TlAg2RhF6 (R-3) | DFT-r2SCAN | hole mass (in the ab plane): 2.8 m_e | hole mass (along c): 3.7 m_e
Cs2RbNp3O12 (R-3m) | DFT-r2SCAN | hole mass (in the ab plane): 4.2 m_e | hole mass (along c): 11 m_e
NiAu2AlO6 (C2/c) | r2SCAN+U | hole mass (along b): 1.3 m_e | hole mass (at 3° from c): 3.5 m_e | hole mass (at 3° from the normal to the bc plane): 9.8 m_e
Th(HPO3)2 (P-3m1) | r2SCAN+rVV10 | hole mass (in the ab plane): 2.4 m_e | hole mass (along c): 5.5 m_e
C14H10Cl3NO4 (C2) | r2SCAN+rVV10 | hole mass (along a): 2.8 m_e | hole mass (along b): 6.8 m_e
Cu3(TeO3)Cl3 (P-1) | DFT-r2SCAN | hole mass (at 5° from [110]): 11 m_e | hole mass (at 4° from the normal to the ab plane): 34 m_e
C5H13N3O5 (P21) | r2SCAN+rVV10 | hole mass (along a): 29 m_e | hole mass (along b): 38 m_e
Rb2PaTaO6 (P4mm) | DFT-r2SCAN | hole mass (in the ab plane): 1.9 m_e
In3AlN4 (Cm) | DFT-r2SCAN | hole mass (along b): 0.42 m_e | hole mass (at 7° from c): 2.1 m_e | hole mass (at 7° from the normal to the bc plane): 2.9 m_e
ZnNiP4O12 (C2/c) | r2SCAN+U | hole mass (along c): 3.1 m_e | hole mass (along b): 4.3 m_e
GaPaMoO6 (P42nm) | DFT-r2SCAN | hole mass (in the ab plane): 4.2 m_e | hole mass (along c): 1.6 m_e
NaPbVO4 (P21/m) | r2SCAN+rVV10 | hole mass (at 6° from the normal to the ab plane): 1.2 m_e | hole mass (at 6° from a): 2.2 m_e | hole mass (along b): 3.2 m_e
Cs2Li2RhO4 (Immm) | DFT-r2SCAN | hole mass (along a): 2.3 m_e | hole mass (along b): 13 m_e
Rb3Tm2ScTe6 (C2/m) | r2SCAN+rVV10 | hole mass (along a): 0.35 m_e | hole mass (along b): 0.35 m_e | hole mass (normal to the ab plane): 2.8 m_e
Ba2NiH4 (C2/c) | DFT-r2SCAN | hole mass (at 5° from a): 1.8 m_e | hole mass (at 5° from the normal to the ab plane): 2.0 m_e | hole mass (along b): 11 m_e
Cd4TeSe2S (I-42m) | r2SCAN+rVV10 | hole mass (in the ab plane): 0.80 m_e | hole mass (along c): 0.64 m_e
MgHgUI6 (P312) | r2SCAN+rVV10 | hole mass (in the ab plane): 1.1 m_e | hole mass (along c): 0.45 m_e
LiPdCl4 (P21/c) | r2SCAN+rVV10 | hole mass (along b): 12 m_e | hole mass (at 23° from [10−1]): 22 m_e | hole mass (at 12° from [101]): 45 m_e
InAlN2 (Pmc21) | DFT-r2SCAN | hole mass (along a): 0.44 m_e | hole mass (along c): 3.2 m_e | hole mass (along b): 5.0 m_e